Calculated properties

Q: What does PBEsol give for SrCaPt3Cu [R3m]?
A: The unit cell volume (hexagonal axes) is 329.7 Å³ and the number of atoms in the cell is 18.

Q: What does r²SCAN give for ScZrIrPt [F-43m]?
A: The unit cell volume (Z = 4) is 284.5 Å³ and the volume per atom is 17.78 Å³.

Task: estimate the r²SCAN result for LiGdOSe [P4/nmm].
Answer: unit cell volume (8 atoms) 138.6 Å³

Task: estimate the MACE-MPA-0 (machine-learned potential) result for Ag2Cu3Al2 [C2/m].
Answer: unit cell volume (14 atoms) 200.9 Å³ and volume per atom 14.35 Å³

Q: What does PBEsol give for Rb2NaNF6 [Fm-3m]?
A: The unit cell volume (Z = 4) is 544.7 Å³ and the volume per atom is 13.62 Å³.

Q: What does HSE06 give for Sr2Au2CoO2S2 [I4/mmm] (remark: doubtful)?
A: The unit cell volume (18 atoms) is 308.8 Å³ and the volume per atom is 17.16 Å³.

Task: estimate the MACE-MPA-0 (machine-learned potential) result for Nb3SnO6 [P6322].
Answer: unit cell volume (20 atoms) 292.0 Å³

Task: estimate the r²SCAN result for full-Heusler Co2MnGa.
Answer: unit cell volume (Z = 4) 183.0 Å³

Task: estimate the PBEsol result for CrTi2HfN4 [Cm].
Answer: unit cell volume 153.9 Å³ and number of atoms in the cell 16

Task: estimate the PBEsol result for NiPtAg2Au4 [P4/mmm].
Answer: unit cell volume 254.2 Å³ and number of formula units Z 2

Q: What does r²SCAN give for BaNiN [P42/mmc]?
A: The unit cell volume (6 atoms) is 111.2 Å³.

Q: What does r²SCAN give for Sc11Ru4 [Fm-3m]?
A: The unit cell volume is 2371 Å³ and the number of formula units Z is 8.

Task: estimate the HSE06+D3 result for SnSbSeSF [C2/m].
Answer: unit cell volume (20 atoms) 446.4 Å³

Q: What does RPBE give for alpha-sodium antimony disulfide?
A: The unit cell volume (16 atoms) is 432.8 Å³ and the volume per atom is 27.05 Å³.

Q: What does revPBE give for spinel cadmium thioaluminate?
A: The unit cell volume (Z = 8) is 1136 Å³.

Task: estimate the LAK result for Nb7Si [I4/mmm].
Answer: unit cell volume (Z = 2) 292.0 Å³

Q: What does PBEsol give for W3ReO12 [Amm2]?
A: The unit cell volume is 439.5 Å³ and the number of formula units Z is 2.

Q: What does r²SCAN+SOC give for YGaSiGe [P4/mmm]?
A: The unit cell volume (8 atoms) is 151.9 Å³ and the volume per atom is 18.98 Å³.

Q: What does PBEsol give for LaLu2AlO6 [R3]?
A: The unit cell volume (hexagonal axes, Z = 3) is 389.4 Å³ and the volume per atom is 12.98 Å³.

Q: What does r²SCAN give for CoNi3Si8 [Cmmm]?
A: The unit cell volume (Z = 2) is 306.1 Å³.

Q: What does HSE06 give for SrCa3O4 [Pm-3m]?
A: The unit cell volume is 118.5 Å³, the number of formula units Z is 1 and the volume per atom is 14.81 Å³.

Task: estimate the PBEsol result for CsBaBi [P4/nmm].
Answer: unit cell volume (Z = 2) 315.7 Å³

Task: estimate the LDA result for SiGe [P-3m1].
Answer: unit cell volume 247.0 Å³ and number of formula units Z 6

Q: What does mBEEF give for Ti2As [P4/nmm]?
A: The unit cell volume is 94.19 Å³ and the number of atoms in the cell is 6.

Q: What does r²SCAN give for BiZn2VO6 [P-1]?
A: The unit cell volume is 259.8 Å³ and the number of formula units Z is 2.

Q: What does BEEF-vdW give for ScGe [P21/m]?
A: The unit cell volume (4 atoms) is 77.28 Å³.

Q: What does r²SCAN+rVV10 give for Na9Tl3Bi4 [Pm-3m]?
A: The unit cell volume is 436.5 Å³, the number of formula units Z is 1 and the volume per atom is 27.28 Å³.

Task: estimate the r²SCAN+rVV10 result for Sc2MoO6 [P312].
Answer: unit cell volume 103.7 Å³, number of atoms in the cell 9 and volume per atom 11.52 Å³

Q: What does r²SCAN+rVV10 give for Mg3TeSeS [P63mc]?
A: The unit cell volume (Z = 2) is 253.9 Å³ and the volume per atom is 21.16 Å³.

Task: estimate the vdW-DF-cx result for SnGeS2 [Cmc21].
Answer: unit cell volume 363.9 Å³ and number of formula units Z 4

Task: estimate the SevenNet-l3i5 (machine-learned potential) result for In4PAs2Sb [R3m].
Answer: unit cell volume (hexagonal axes) 731.8 Å³ and number of atoms in the cell 24

Task: estimate the PBEsol result for Mo2Ru3Ir2Rh [Amm2].
Answer: unit cell volume (16 atoms) 222.3 Å³